DFT results

[rVV10] monoclinic ordered MoSe₁.₅Te₀.₅ (C2/m), nanosheet, 1L: enthalpy of formation = -0.38 eV per atom
[DFT (r2SCAN)] monoclinic La₃YRu₂ (C2/m): perceptual lightness L* = 74, CIELAB a* = 1, CIELAB b* = -1, chroma in the CIE L*a*b* colour space = 1
[MACE-MPA-0+D3(BJ) (machine-learned potential)] tetragonal K₂HgTiSe₄ (I-42m): mean atomic volume = 26.8 Å³ per atom
[r2SCAN with HSE06 band edges] monoclinic La₂Zr₂O₇ (lanthanum zirconate) (C2/m), Laᵢ defect, at the allowed chemical potentials that minimize its formation energy (remark: further charges may be stable): formation energy with the Fermi level at midgap = -0.74 eV
[DFT (r2SCAN)] tetragonal Hf₅TaRh₄ (P4/mmm): Hf 5d partial density of states at the Fermi level per eV per Hf atom = 0.58, Ta 5d partial density of states at the Fermi level per eV per Ta atom = 0.95, Rh 4d partial density of states at the Fermi level per eV per Rh atom = 0.45
[DFT (r2SCAN)] La4Ag2Au3 (C2/m): mean atomic volume = 26.3 Å³ per atom
[MS2] rhombohedral RbYSeTe (R3m): theoretical smallest valence-to-conduction band gap at the same k-point = 2.557 eV
[DFT (r2SCAN)] orthorhombic Ca₂CoIr₂ (Immm): ħω_p = 4.11 eV, RMS Fermi velocity = 5.53 ×10⁵ m/s, interconnect figure of merit ρλ = 18.3 ×10⁻¹⁶ Ω m², ωp,min = 1.65 eV, ωp,max = 5.99 eV, electrical resistivity times electron mean free path (ρ·λ) for transport along the best axis = 9.34 ×10⁻¹⁶ Ω m²
[DFT (r2SCAN)] orthorhombic HfTaNi₄Si₄ (Cmmm), external pressure of 15 GPa: frequency of the lowest Γ-point optical mode (negative values denote imaginary frequencies) = 107.7 cm-1
[DFT (r2SCAN)] Pt₃Ge₀.₂₅Al₀.₇₅ (I4/mcm), random mixed crystal: mean atomic volume = 14.9 Å³ per atom
[r2SCAN+rVV10] RbCeTe2 (R-3m): maximum local spin magnetic moment μ_spin within a sphere = 1.04 μ_B
[r2SCAN with HSE06 band edges] CdZn4Se5 (I-4m2), interstitial Se: ε(+/0) − Ev = 0.27 eV, Ec − ε(+/0) = 1.84 eV